Calculated properties

- monoclinic Li2AgCu3O6 (C2/m): r2SCAN+U density 5.58 g/cm³, energy above competing phases 34 meV/atom
- hexagonal Y2CS (P6_3/mmc): r2SCAN density 4.79 g/cm³, cohesive energy 6.22 eV/atom
- amorphous 83.5In2O3·16.5WO3: r2SCAN+rVV10 (remark: a learned potential made the glass) density 7.01 g/cm³
- triclinic ZnAl2TaS6 (P-1): r2SCAN+rVV10 density 4.16 g/cm³, energy above competing phases 163 meV/atom, cohesive energy 4.65 eV/atom
- monoclinic Ca6Si2O (P2_1/c): r2SCAN density 2.32 g/cm³, energy above competing phases 67 meV/atom, cohesive energy 3.77 eV/atom
- amorphous Ge50Te17Se24S9: r2SCAN+rVV10 (remark: a learned potential made the glass) density 4.88 g/cm³
- tetragonal dysprosium vanadate (P4/nbm): r2SCAN density 6.60 g/cm³, energy above competing phases 77 meV/atom
- rhombohedral Hf2C (R-3m): r2SCAN density 12.50 g/cm³, cohesive energy 7.52 eV/atom, states at Fermi level 0.651 per eV per atom
- amorphous 42.1ZnO·31.6GeO2·21.1WO3·5.3In2O3: r2SCAN+rVV10 (remark: a learned potential made the glass) density 5.543 g/cm³, Young's modulus 64.8 GPa, mean coordination of the cations 4.61, mean bond length 1.914 Å, formation energy -1.85 eV/atom
- Y2Cu16Al (R3m): r2SCAN density 7.88 g/cm³, energy above competing phases 18 meV/atom, cohesive energy 4.05 eV/atom, states at Fermi level 0.48 per eV per atom
- tetragonal BeSiS3 (P-42m): r2SCAN density 2.33 g/cm³, energy above competing phases 36 meV/atom, cohesive energy 4.38 eV/atom
- cubic NaLi2Bi (Fm-3m): r2SCAN+rVV10 density 4.91 g/cm³, energy above competing phases -17 meV/atom, cohesive energy 2.33 eV/atom
- amorphous Si20As9Te71: r2SCAN+rVV10 (remark: a learned potential made the glass) density 4.873 g/cm³, Young's modulus 17.624 GPa, mean coordination 2.567, mean bond length 2.614 Å, formation energy 0.053 eV/atom
- amorphous Sn60Al26In14 oxide: r2SCAN+rVV10 (remark: a learned potential made the glass) density 5.967 g/cm³, Young's modulus 137.623 GPa, mean coordination of the cations 5.548, mean bond length 2.025 Å, formation energy -2.089 eV/atom
- rhombohedral AlGeTe (R-3m): r2SCAN+rVV10 density 4.47 g/cm³, energy above competing phases -35 meV/atom, cohesive energy 3.77 eV/atom
- monoclinic germanium monosulfide (Pm): r2SCAN+rVV10 density 4.15 g/cm³, energy above competing phases 40 meV/atom, cohesive energy 3.83 eV/atom [observed: GeS (Pnma): cohesive energy 715 kJ/mol, or 3.71 eV per atom (heats of formation); GeS (amorphous): density 3.31 g/cm³ (freshly precipitated powder)]